Simulation summary

Nd2NiMnO6 (P21/c) by r2SCAN+U -> effective valence band density of states (300 K) 6.1e+19 cm⁻³, E(VB) − E(VB−1) in the spin channel of the valence-band maximum 0.00 eV, energy separation between the spin-up and spin-down valence-band maxima 0.51 eV
Li3Ni2Co2O8 (P-1) by r2SCAN+U -> effective valence band density of states (300 K) 2.5e+19 cm⁻³, E(VB) − E(VB−1) in the spin channel of the valence-band maximum 0.25 eV, energy separation between the spin-up and spin-down valence-band maxima 1.04 eV
Cl₆NaRb₂Ti (No. 71) by r2SCAN+U+rVV10 -> effective valence band density of states (300 K) 9e+19 cm⁻³, E(VB) − E(VB−1) in the spin channel of the valence-band maximum 1.70 eV, energy separation between the spin-up and spin-down valence-band maxima 1.71 eV
Cl₆LiMoNa (No. 163) by r2SCAN+U -> effective valence band density of states (300 K) 1.4e+20 cm⁻³, E(VB) − E(VB−1) in the spin channel of the valence-band maximum 0.00 eV, energy separation between the spin-up and spin-down valence-band maxima 0.75 eV
Bi₆CoO₁₆S₂ (No. 5) by r2SCAN+U -> effective valence band density of states (300 K) 3.1e+20 cm⁻³, E(VB) − E(VB−1) in the spin channel of the valence-band maximum 0.50 eV, energy separation between the spin-up and spin-down valence-band maxima 0.49 eV
NpPuO5 (C2/c) by r2SCAN -> effective valence band density of states (300 K) 9.7e+19 cm⁻³, E(VB) − E(VB−1) in the spin channel of the valence-band maximum 0.04 eV, energy separation between the spin-up and spin-down valence-band maxima 1.49 eV
gallium ferrite (No. 1) by r2SCAN+U -> effective valence band density of states (300 K) 1.8e+20 cm⁻³, E(VB) − E(VB−1) in the spin channel of the valence-band maximum 0.08 eV, energy separation between the spin-up and spin-down valence-band maxima 0.12 eV
MnO₆PdY₂ (No. 14) by r2SCAN+U -> effective valence band density of states (300 K) 3.4e+19 cm⁻³, E(VB) − E(VB−1) in the spin channel of the valence-band maximum 0.00 eV, energy separation between the spin-up and spin-down valence-band maxima 1.17 eV
HfLiPuS₄ (No. 74) by r2SCAN -> effective valence band density of states (300 K) 7.7e+19 cm⁻³, E(VB) − E(VB−1) in the spin channel of the valence-band maximum 0.00 eV, energy separation between the spin-up and spin-down valence-band maxima 1.82 eV
Ca₂ClCrO₄ (No. 57) by r2SCAN+U -> effective valence band density of states (300 K) 9.2e+20 cm⁻³, E(VB) − E(VB−1) in the spin channel of the valence-band maximum 0.00 eV, energy separation between the spin-up and spin-down valence-band maxima 1.71 eV
Cr₄MnS₈Zn (No. 216) by r2SCAN -> effective valence band density of states (300 K) 3.3e+19 cm⁻³, E(VB) − E(VB−1) in the spin channel of the valence-band maximum 0.00 eV, energy separation between the spin-up and spin-down valence-band maxima 0.36 eV
CeLaNa₂O₁₂Ti₄ (No. 5) by r2SCAN+U -> effective valence band density of states (300 K) 8.5e+20 cm⁻³, E(VB) − E(VB−1) in the spin channel of the valence-band maximum 1.79 eV, energy separation between the spin-up and spin-down valence-band maxima 1.88 eV
NbNiO₄ (No. 109) by r2SCAN+U -> effective valence band density of states (300 K) 4.8e+19 cm⁻³, E(VB) − E(VB−1) in the spin channel of the valence-band maximum 0.29 eV, energy separation between the spin-up and spin-down valence-band maxima 0.03 eV
Ba₂YbCmO₆ (No. 225) by r2SCAN -> effective valence band density of states (300 K) 1.9e+20 cm⁻³, E(VB) − E(VB−1) in the spin channel of the valence-band maximum 0.05 eV, energy separation between the spin-up and spin-down valence-band maxima 0.87 eV
Cl₆HgPuTl₂ (No. 146) by r2SCAN+rVV10 -> effective valence band density of states (300 K) 8.8e+19 cm⁻³, E(VB) − E(VB−1) in the spin channel of the valence-band maximum 0.22 eV, energy separation between the spin-up and spin-down valence-band maxima 0.13 eV
Na6Mn3Br14 (P3) by r2SCAN+U+rVV10 -> effective valence band density of states (300 K) 3.5e+20 cm⁻³, E(VB) − E(VB−1) in the spin channel of the valence-band maximum 0.00 eV, energy separation between the spin-up and spin-down valence-band maxima 0.18 eV